According to DFT-r2SCAN, FeIr3 (Pm-3m) has a unscreened plasma energy of free electrons of 5.15 eV, a plasmonic quality −ε1/ε2 at 633 nm of 0.49, a sunlight absorbed by an opaque piece of 24 %, a daylight through a 10 nm film of 8 % and a mean interband ε2 from 800 to 2500 nm of 88.

At the r²SCAN+rVV10 level, La6Pt2Se3S (C2/m) shows a unscreened plasma energy of free electrons of 1.87 eV, a least unscreened plasma energy over polarisations of 1.50 eV, a lowest plasmon of 11.74 eV, a sunlight absorbed by an opaque piece of 59 %, a daylight through a 10 nm film of 72 % and a width of hyperbolic range of 0.00 eV.

At the r²SCAN+U level, CaCu3Co4O12 (Im-3) shows a unscreened plasma energy of free electrons of 1.38 eV, a sunlight absorbed by an opaque piece of 69 %, a daylight through a 10 nm film of 43 % and a mean interband ε2 from 800 to 2500 nm of 1.8.

At the DFT-r2SCAN level, C15 TbMn2 shows a unscreened plasma energy of free electrons of 1.54 eV, a lowest plasmon of 6.76 eV, a plasmonic quality −ε1/ε2 at 633 nm of 0.17, a sunlight absorbed by an opaque piece of 45 %, a daylight through a 10 nm film of 31 % and a mean interband ε2 from 800 to 2500 nm of 36.

At the DFT-r2SCAN level, La2Pd5Cu2In (P4/mbm) shows a unscreened plasma energy of free electrons of 2.90 eV, a least unscreened plasma energy over polarisations of 2.68 eV, a lowest plasmon of 9.31 eV, a plasmonic quality −ε1/ε2 at 633 nm of 0.03, a sunlight absorbed by an opaque piece of 44 % and a daylight through a 10 nm film of 23 %.

According to DFT-r2SCAN, Mg2Ni3Ge2 (R3m) has a unscreened plasma energy of free electrons of 4.88 eV, a least unscreened plasma energy over polarisations of 4.23 eV, a lowest plasmon of 16.65 eV, a plasmonic quality −ε1/ε2 at 633 nm of 0.32, a sunlight absorbed by an opaque piece of 41 % and a daylight through a 10 nm film of 43 %.

According to r²SCAN+rVV10, SrCaY2Te4 (P2/m) has a unscreened plasma energy of free electrons of 3.93 eV, a least unscreened plasma energy over polarisations of 3.22 eV, a lowest plasmon of 1.62 eV, a width of clear window above plasmon of 0.11 eV, a sunlight absorbed by an opaque piece of 63 % and a daylight through a 10 nm film of 82 %.

At the DFT-r2SCAN level, TiNb5C6 (C2/m) shows a unscreened plasma energy of free electrons of 6.32 eV, a least unscreened plasma energy over polarisations of 5.99 eV, a lowest plasmon of 23.53 eV, a sunlight absorbed by an opaque piece of 41 %, a daylight through a 10 nm film of 42 % and a width of hyperbolic range of 0.00 eV.